- full-Heusler AlFe2Ta: r2SCAN Cv(50 K) 9.6 J/(mol K), Cv(100 K) 38.8 J/(mol K), Cv(200 K) 74.8 J/(mol K), Cv(298 K) 87.2 J/(mol K), Cv(600 K) 96.4 J/(mol K), Cv(1000 K) 98.4 J/(mol K)
- CaPt4Sn in F-43m: r2SCAN E_hull 114 meV per atom, cohesive energy of the solid 5.32 eV per atom, DOS at EF 0.60 per eV per atom, bare Sommerfeld coefficient 8.46 mJ/(mol K²), mass per unit volume 14.16 g/cc, DFT+SOC formation energy -0.607 eV per atom
- Ni6Zn2Ge in P-62m: PBEsol+DMFT Sommerfeld parameter γ 22.860 mJ/(mol K²)
- Zr2NbFe5B2 in P4/mbm: r2SCAN E_hull 217 meV per atom, cohesive energy of the solid 5.56 eV per atom, DOS at EF 0.36 per eV per atom, bare Sommerfeld coefficient 8.4 mJ/(mol K²), mass per unit volume 8.08 g/cc
- Co4Si14Tm5 in P21/c: r2SCAN E_hull 0.0 meV per atom, DOS at EF 0.28 per eV per atom, bare Sommerfeld coefficient 15.4 mJ/(mol K²), mass per unit volume 6.79 g/cc, total mag. moment w/o 4f contribution 1.31 μB per formula unit
- Al3GaN6Sc2 in P3m1: PBEsol lowest zone-center optical phonon frequency (negative if imaginary) 107.3 cm^-1, mean linear thermal expansivity at 300 K 8.770 ×10⁻⁶ K⁻¹, mean Gruneisen parameter ⟨γ⟩ (300 K) 1.942, Cp at 300 K 221.6 J/(mol K), S(298.15 K) 182.3 J/(mol K)
- AlCoIrZr in F-43m, under biaxial strain of +1.2% in the (001) plane: PBEsol+DMFT Sommerfeld parameter γ 20.204 mJ/(mol K²)
- Mg3PdAg2 in P-3m1: r2SCAN E_hull 5 meV per atom, cohesive energy of the solid 2.87 eV per atom, DOS at EF 0.32 per eV per atom, bare Sommerfeld coefficient 4.50 mJ/(mol K²), mass per unit volume 6.35 g/cc
- CrCu2NZn in P4/mmm, (001) biaxial strain, ε∥ = -4.5%, ε⊥ = 0: PBEsol+DMFT Sommerfeld parameter γ 30.105 mJ/(mol K²)
- P4Sn3 in P-43m: r2SCAN lowest zone-center optical phonon frequency (negative if imaginary) 77.60 cm^-1, mean linear thermal expansivity at 300 K 5.504 ×10⁻⁶ K⁻¹, mean Gruneisen parameter ⟨γ⟩ (300 K) 0.536, Cp at 300 K 158.69 J/(mol K), S(298.15 K) 217.42 J/(mol K)
- Co2Mg3Y in P6/mmm: PBEsol+DMFT Sommerfeld parameter γ 72.96 mJ/(mol K²)
- Pu7SiCl12 in R-3: r2SCAN+U E_hull 0.0 meV per atom, DOS at EF 0.61 per eV per atom, bare Sommerfeld coefficient 28.8 mJ/(mol K²), mass per unit volume 5.52 g/cc
- HfMg3Pt12 in P4/mmm: r2SCAN E_hull 5 meV per atom, cohesive energy of the solid 5.75 eV per atom, DOS at EF 0.76 per eV per atom, bare Sommerfeld coefficient 28.8 mJ/(mol K²), mass per unit volume 17.49 g/cc, DFT+SOC formation energy -0.738 eV per atom
- IrS2 in Pnma: r2SCAN phonon entropy at 50 K 3.6 J/(mol K), phonon entropy at 100 K 15.6 J/(mol K), phonon entropy at 200 K 44.1 J/(mol K), phonon entropy at 298 K 67.5 J/(mol K), phonon entropy at 600 K 115.5 J/(mol K), phonon entropy at 1000 K 152.7 J/(mol K); vs experiment: standard entropy = 69 J/(mol K) (orthorhombic, 298 K)
- CaNiSi3 in I4mm: r2SCAN E_hull 13 meV per atom, cohesive energy of the solid 4.64 eV per atom, DOS at EF 0.27 per eV per atom, bare Sommerfeld coefficient 3.20 mJ/(mol K²), mass per unit volume 3.82 g/cc
- Ga3PtSr2 in Pmm2: r2SCAN E_hull 41 meV per atom, cohesive energy of the solid 3.68 eV per atom, DOS at EF 0.54 per eV per atom, bare Sommerfeld coefficient 7.56 mJ/(mol K²), mass per unit volume 6.45 g/cc, DFT+SOC formation energy -0.709 eV per atom
- Fe2InZr6 in Immm: r2SCAN E_hull 136 meV per atom, cohesive energy of the solid 5.16 eV per atom, DOS at EF 0.88 per eV per atom, bare Sommerfeld coefficient 18.72 mJ/(mol K²), mass per unit volume 6.87 g/cc
- AlB4Nb5Ru10 in P4/m: r2SCAN E_hull 0.0 meV per atom, cohesive energy of the solid 6.75 eV per atom, DOS at EF 0.29 per eV per atom, bare Sommerfeld coefficient 13.6 mJ/(mol K²), mass per unit volume 9.86 g/cc
- Ir4Co5, (110) film, about 11 Å thick ({100} on the underlying cubic axes), with Rh for the outermost Co: PBEsol+DMFT Sommerfeld parameter γ 49.869 mJ/(mol K²)
- double perovskite Ca2MgO6Te: r2SCAN Cv(50 K) 19 J/(mol K), Cv(100 K) 70 J/(mol K), Cv(200 K) 148 J/(mol K), Cv(298 K) 189 J/(mol K), Cv(600 K) 231 J/(mol K), Cv(1000 K) 242 J/(mol K)
- InNScTi2 in P4/mmm: r2SCAN E_hull 43 meV per atom, cohesive energy of the solid 5.17 eV per atom, DOS at EF 0.52 per eV per atom, bare Sommerfeld coefficient 6.10 mJ/(mol K²), mass per unit volume 5.70 g/cc
- GeSiO4 in P2/c: PBEsol lowest zone-center optical phonon frequency (negative if imaginary) 206.2 cm^-1, mean linear thermal expansivity at 300 K 4.731 ×10⁻⁶ K⁻¹, mean Gruneisen parameter ⟨γ⟩ (300 K) 1.259, Cp at 300 K 94.44 J/(mol K), S(298.15 K) 64.14 J/(mol K)
- In3ScY12 in P4/mmm: r2SCAN E_hull 54 meV per atom, cohesive energy of the solid 4.02 eV per atom, DOS at EF 0.83 per eV per atom, bare Sommerfeld coefficient 31.4 mJ/(mol K²), mass per unit volume 5.10 g/cc
- AsGeMgP in I212121: PBEsol mean linear thermal expansivity at 300 K 3.406 ×10⁻⁶ K⁻¹, mean Gruneisen parameter ⟨γ⟩ (300 K) 0.394, Cp at 300 K 89.96 J/(mol K), S(298.15 K) 119.32 J/(mol K)